Computed values

Task: estimate the hybrid DFT (HSE06) result for Ga2Al2N3P (space group Pmm2).
Answer: calculated electronic band gap 0.54 eV

Task: estimate the DFT (r2SCAN) result for monoclinic Cs4Pb9 (space group No. 14).
Answer: E_above_hull 0.0 meV per atom, atomization energy per atom 2.49 eV atom⁻¹, volumetric mass density 6.46 g/cm³ and formation energy with SOC -0.368 eV atom⁻¹

Q: What does DFT (r2SCAN) give for triclinic Hg15Cd16MoO16Se16 (space group No. 1) (remark: the magnetic order is undecided)?
A: The net magnetic moment μ is 0.05 μ_B/atom.

Task: estimate the r2SCAN+DMFT at 600 K with a fixed double counting result for trigonal Co4H (space group No. 164) (double counting: fixed, kelvin: 600).
Answer: magnetic-ion contribution to the states at the poorer edge of the DMFT gap (0 if there is no gap or a wide band sets it) 0.00 %

Q: What does DFT (r2SCAN) give for orthorhombic Fe14CoAl (space group No. 65)?
A: The shear modulus is 79 GPa and the Young's modulus E is 206 GPa.

Q: What does DFT (r2SCAN) give for V6PtAl (space group Pm-3) (remark: metallic, and in good metals electrons carry most of the heat)?
A: The ratio of bulk to shear moduli (K/G) is 1.74, the longitudinal speed of sound is 6.25 km/s, the transverse speed of sound is 3.57 km/s, the mean sound speed is 3.96 km/s, the Debye temperature (Θ_D) is 494 K and the κ_min is 1.3 W m⁻¹ K⁻¹.

Task: estimate the r2SCAN+U+rVV10 result for NaMnICl2 (space group P21/m).
Answer: splitting between the top valence band and the next same-spin band 0.17 eV

Q: What does DFT (r2SCAN) give for orthorhombic FeRu6Al5 (space group No. 65)?
A: The atomic volume is 13.2 A^3/atom.

Task: estimate the r2SCAN+rVV10 result for Fm-3m Au(100) on Pm-3m BaSnO3(100) (remark: this method failed a lab check: work of separation).
Answer: ideal work of separation (W_sep) 1.17 J/m²

Task: estimate the DFT (r2SCAN) result for orthorhombic AgBi2RuO8 (space group No. 65).
Answer: lattice vibrational free energy at 50 K 55 meV per atom, lattice vibrational free energy at 100 K 53 meV per atom, lattice vibrational free energy at 200 K 42 meV per atom, lattice vibrational free energy at 298 K 22 meV per atom, lattice vibrational free energy at 600 K -77 meV per atom and lattice vibrational free energy at 1000 K -265 meV per atom

Task: estimate the hybrid DFT (HSE06) result for triclinic MgSO3·5H2O (space group No. 1).
Answer: calculated lowest direct bandgap 6.62 eV

Q: What does DFT (r2SCAN) give for tetragonal Sr2Zn4GaSi3 (space group No. 115)?
A: The calculated electronic band gap is 0.00 eV.

Task: estimate the DFT (r2SCAN) result for rhombohedral PtCu6 (space group No. 166).
Answer: N(E) within ~0.4 eV of E_F 0.294 states/eV per atom

Task: estimate the DFT (r2SCAN) result for orthorhombic BaZn2Si2O7 (space group No. 63).
Answer: E_above_hull 0.0 meV per atom, atomization energy per atom 5.53 eV atom⁻¹ and volumetric mass density 4.31 g/cm³

Q: What does r2SCAN+rVV10 give for hexagonal Y3RuSb4 (space group No. 194)?
A: The calculated electronic band gap is 0.00 eV.

Task: estimate the DFT (r2SCAN) result for tetragonal NaPdPS4 (space group No. 140) (T/K = 300).
Answer: phonon thermal conductivity in the a direction inside one 100 nm grain 0.52 W m⁻¹ K⁻¹, intragrain lattice thermal conductivity along b for a grain size of 100 nm 0.52 W m⁻¹ K⁻¹ and single-grain lattice thermal conductivity κ_l (c axis, 100 nm grain) 3.5 W m⁻¹ K⁻¹

Q: What does DFT (r2SCAN) give for rhombohedral Ca2YBiO6 (space group No. 146)?
A: The clamped-ion dielectric permittivity ε(∞) is 4.14, the ionic dielectric constant is 9.43, the refr. index is 2.04, the linear birefringence is 0.029, the normal-incidence reflectivity from ε_∞ is 0.116 and the electronic polarisability is 17.4 Å³ per formula unit.

Q: What does DFT (PBEsol) give for monoclinic Mg2ZrTaN4 (space group No. 10)?
A: The formation energy per atom is -1.35 eV atom⁻¹.

Task: estimate the DFT (r2SCAN) result for the IrSi/Si(001) interface, with Pd segregated at the interface.
Answer: interface energy E_int 0.98 J/m²

Q: What does DFT (r2SCAN) give for rhombohedral Li8ReO6 (space group No. 148)?
A: The E_above_hull is 50 meV per atom, the atomization energy per atom is 4.43 eV atom⁻¹, the volumetric mass density is 4.43 g/cm³ and the formation energy with SOC is -1.945 eV atom⁻¹.

Task: estimate the DFT (r2SCAN) result for monoclinic Rh2Pt5Cu2 (space group No. 12).
Answer: average net Bader charge per Rh atom 0.14 e, average net Bader charge per Pt atom -0.21 e and average net Bader charge per Cu atom 0.39 e

Task: estimate the DFT (r2SCAN) result for Li2PuGeSe4 (space group P2/m).
Answer: hole effective mass at 2° from the c axis 0.68 m₀, hole effective mass along b 0.76 m₀ and hole eff. mass (2° from bc-plane normal) 1.6 m₀

Task: estimate the r2SCAN+U result for triclinic Sr4CoIr3O12 (space group No. 2).
Answer: second-order elastic constant C44 66.5 GPa, second-order elastic constant C55 69.4 GPa, second-order elastic constant C14 -3.0 GPa, second-order elastic constant C15 -0.4 GPa and second-order elastic constant C24 -5.5 GPa

Q: What does r2SCAN+rVV10 give for R-3m LiCoO2(10-14) on Fd-3m Si(100)?
A: The ideal work of separation (W_sep) is 2.02 J/m², the shortest nearest-neighbor distance across the interface is 1.70 angstrom and the interface dipole potential is -0.795 eV.